Within r2SCAN + spin-orbit coupling, TiO2 [#62] is found to have a VB spin splitting of 0.00 meV, a valence-band spin-splitting coefficient α of 0.00 eV Å, a conduction band spin-splitting energy of 0.00 meV and a k-linear conduction-band spin-splitting coefficient of 0.00 eV Å.

Nb2Ni2Sn [#65] was studied in DFT-r2SCAN, where its ρλ along the worst axis equals 20.5 ×10⁻¹⁶ Ω m².

Within PET-OMat-S (machine-learned potential), ordered LiIn0.5Ga0.5Te2 [#82] is found to have a bulk modulus K of 25 GPa.

Ba2TaO5 [#62] was studied in DFT-r2SCAN, where its electron effective mass m_n* (density of states) equals 4.6 m_e, its N_c at room temperature equals 2.5e+20 per cm³, its separation between the lowest conduction band and the next one of the same spin equals 0.00 eV, its energy distance to the bottom of the conduction band of opposite spin equals 3.99 eV, its hole effective mass equals 3.7 m_e and its m_h* (DOS) equals 3.7 m_e.

A N interstitial defect (N_i) in non-crystalline InGaZnO (atomic ratio In:Ga:Zn:O = 14.3:14.3:14.3:57.1) (mean of the individual site values) was studied in DFT-HSE06 (remark: this method missed its lab check; a learned potential made the glass), where its E_vert(-3→-2) referenced to the valence band maximum equals 1.45 eV and its vertical defect level below E_c, charge state -3 to -2 equals 1.22 eV.

Within r2SCAN+rVV10, K3SbS3 [#198] is found to have a slope of E_g versus pressure of 3.5 meV/GPa, a calculated ∂E_g/∂(ln V) of -0.07 eV, a calculated a_V (lowest direct gap) of -0.05 eV and a hydrostatic bulk modulus of 19.4 GPa.

Na2Li2TiO4 [#12] (in the Na2Li2HfO4 lattice) was studied in RS-DDH+SOC, where its calculated direct gap E_g,dir equals 5.404 eV.

Vanadium replacing Ir in IrF3 [#167] (at the defect's most favorable μ limit) was studied in r2SCAN with HSE06 band edges (remark: further charges may be stable), where its defect formation energy at the valence band maximum (q = -1) equals 2.84 eV.

the CsMgBr3 (10-10) surface [#194] (outermost layer CsBr, subsurface 2 Br) was studied in r2SCAN+rVV10, where its outward displacement of the outermost Br atoms relative to the slab centre equals 0.01 Å and its outward displacement of the outermost Cs atoms relative to the slab centre equals -0.26 Å.

ScInSe2 [#160] was studied in PET-OMAD-S (machine-learned potential), where its minimum optical phonon frequency ω_min at the Γ point (imaginary modes negative) equals 46.43 cm-1.

Within HISS+SOC, an isolated sheet of ScTaO4 [#10] (number of layers: 2) is found to have a spectral absorptance of the suspended film at a wavelength of 589 nm of 0.000 % and a spectral absorptance of the suspended film at a wavelength of 193 nm of 2.276 %.

A neutral Mo vacancy in MoRu4Al3 [I4/mmm] (32-atom cell, from the pure elements) was studied in r2SCAN+SOC (remark: doubtful), where its energy of formation equals 4.06 eV.

the Cu2HgGeS4 (110)/Ca2Ge (011) heterojunction was studied in r2SCAN+rVV10 with HSE06 band edges, where its valence band offset E_v(Cu2HgGeS4) − E_v(Ca2Ge) equals -0.789 eV and its conduction band offset E_c(Cu2HgGeS4) − E_c(Ca2Ge) equals -0.401 eV.

Within SCAN+rVV10, ScZn3InO6 [#160] (remark: doubtful: it includes the strain energy of another functional's geometry) is found to have a heat of formation of -2.18 eV per atom.

Rb2Sc2In2O7 [#162] was studied in DFT-r2SCAN, where its ΔE_hull equals 30 meV/atom, its E_coh per atom equals 5.16 eV per atom and its mass per unit volume equals 5.09 g/cm³.

Within DFT-r2SCAN, Zr2O(AsO4)2 [#12] (absolute temperature 600 K) is found to have a median heat-carrier speed in the most thermally conductive direction of 2.3 km s⁻¹ and a median relaxation time τ of the heat carriers in the direction of maximum thermal conductivity of 0.72 ps.

UIrSn [#189] was studied in DFT-r2SCAN, where its net spin moment equals 0.00 μ_B/atom.

Within DFT-HSE06, CdAlSbSe [#160] is found to have a calculated minimum direct energy gap of 1.26 eV and a calculated E_g (with SOC) of 1.05 eV.

Within DFT-r2SCAN, Ga replacing In (Ga_In) in LaCuIn [#157] (on 1 of 9 sublattice sites) is found to have a density of states within about 0.4 eV of the Fermi energy of 0.597 states/eV per atom.

The 119Sn Mössbauer resonance in Y6SnSb5 [#12] was studied in r2SCAN+rVV10, where its Sn Mössbauer isomer shift with respect to CaSnO3 or SnO2 equals 1.96 mm/s, its quadrupole splitting (QS) at the Sn site equals -0.13 mm/s, its electric field gradient (EFG) V_zz at tin nuclei equals 1.57 ×10²¹ V/m² and its tin electric field gradient (EFG) asymmetry parameter equals 0.03.

Experimentally, Bi2Mo3O12 (P21/c) has a band gap of 2.88 eV. Within RPBE, Bi2Mo3O12 [P21/c] (remark: it relaxed far from the starting structure) is found to have a calculated bandgap of 3.11 eV.

Within HSE06 + spin-orbit coupling, electron carriers in Y2CrN4 [#11] is found to have a Seebeck coefficient α for a doping density of 1e+18/cm³ at room temperature of -590 uV/K, a Seebeck coefficient α for a doping density of 1e+19/cm³ at room temperature of -392 uV/K, a Seebeck coefficient α for a doping density of 1e+20/cm³ at room temperature of -197 uV/K and a Seebeck coefficient α for a doping density of 1e+21/cm³ at room temperature of -49 uV/K.

Within DFT-r2SCAN, the Bi2ZnO4 (100) surface [#130] is found to have a surface ionisation energy of 6.37 eV.

KCd2InSe4 [I-42m] was studied in DFT-PBEsol, where its minimum optical phonon frequency ω_min at the Γ point (imaginary modes negative) equals 32.05 cm-1.

Rb2MgPa2Te6 [#12] was studied in r2SCAN+rVV10, where its d_NN(Mg–Te) equals 3.03 Å, its d_NN(Pa–Te) equals 3.09 Å and its d_NN(Rb–Te) equals 3.63 Å.

NaFe4N4 [#166] was studied in r2SCAN+DMFT at 600 K with a fixed double counting, paramagnetic, where its DMFT-calculated electronic gap of the paramagnet equals 0.0 eV, its maximum instantaneous local moment along a single axis (DMFT) equals 2.05 μB and its largest long-lived local moment along one axis in paramagnetic DMFT equals 0.75 μB.

Within r2SCAN with independent particles and HSE06's gap, CaMg2N2 [#164] (gap: HSE06, wavelength: 405, thickness: 500) is found to have a polarization-dependent absorption edge shift of 0.08 eV, an optical absorption coefficient α at 405 nm of 0.00 per μm, a photovoltaic efficiency limit for an absorber thickness of 500 nm of 2.2 %, a high-frequency dielectric constant ε_∞ in the independent-particle approximation of 4.85 and a constringence of 15.1.

the AlGaAs2 (112) [zincblende (110)]/ZnSnP2 (110) heterojunction, coincidence cell 3 was studied in r2SCAN+rVV10 with dielectric-dependent hybrid r2SCAN band edges (remark: not checked against measurements), where its valence band offset E_v(AlGaAs2) − E_v(ZnSnP2) equals 0.02 eV and its conduction band offset E_c(AlGaAs2) − E_c(ZnSnP2) equals 0.10 eV.

Within DFT-r2SCAN, Ca2Cu15Al2 [R-3m] is found to have a mean atomic volume of 13.9 Å³/atom.

MnPd5Sb [#123] was studied in DFT-r2SCAN, where its electron occupation of the 5p subshell per antimony atom equals 3.2 and its occupied Sb 5p band center relative to the Fermi level equals -4.17 eV.

Within DFT-r2SCAN, YZnAsO [#166] (absolute temperature 300 K) is found to have an a-axis lattice thermal conductivity of a single 100 nm grain of 4.0 W/(m K), a b-axis lattice thermal conductivity of a single 100 nm grain of 4.0 W/(m K) and a lattice thermal conductivity along the c axis within a single 100 nm grain of 2.2 W/(m K).

Within DFT-r2SCAN, Na3NiCr3S8 [R-3m] is found to have a d_NN(Ni–S) of 2.32 Å, a d_NN(Cr–S) of 2.41 Å and a d_NN(Na–S) of 2.81 Å.